Compound, Symmetry, Method, Result
Cu2O, Pn-3m, r²SCAN, unit cell volume 76.56 Å³; number of atoms in the cell 6
trigonal CaBr2·6H2O, P321, r²SCAN+D3, unit cell volume (21 atoms) 220.3 Å³
Hf2Co2Zn, Immm, PET-OMat-S (machine-learned potential), unit cell volume 155.4 Å³; number of formula units Z 2
cubic RuRhCdSn, F-43m, HISS, unit cell volume (16 atoms) 253.8 Å³
monoclinic SO2, P21, PBEsol+D3, unit cell volume (6 atoms) 97.73 Å³
orthorhombic In4NP3, Pmm2, HSE06, unit cell volume (Z = 1) 181.7 Å³
rhombohedral BiFeO3, -, r²SCAN+D3, "unit cell volume (hexagonal axes, 30 atoms) 368.7 Å³; volume per atom 12.29 Å³"
rhombohedral Sn2S3Te, R-3m, PBE, unit cell volume (hexagonal axes) 971.2 Å³; number of formula units Z 6
Tl2Ba2O5, Pnma, r²SCAN, unit cell volume (36 atoms) 661.3 Å³
monoclinic InGaAl2As2Sb2, Cc, SevenNet-l3i5 (machine-learned potential), unit cell volume (32 atoms) 903.5 Å³
cubic HfRh2Al, Fm-3m, PBEsol, unit cell volume (16 atoms) 241.7 Å³
Ba2Sr2Nb2O9, P-3m1, r²SCANh, unit cell volume 229.9 Å³; number of atoms in the cell 15
orthorhombic YAuOS, Cmme, PBEsol, unit cell volume (16 atoms) 273.3 Å³
tetragonal Sr2FeO3Cl, P4/nmm, PBE, unit cell volume 227.6 Å³; number of atoms in the cell 14
monoclinic Mg4Hg6Te3S5Se2, C2, HSE06, unit cell volume 1124 Å³; number of formula units Z 2
tetragonal Li2BiNbO6, P4/m, PBEsol, unit cell volume 120.2 Å³; number of atoms in the cell 10; volume per atom 12.02 Å³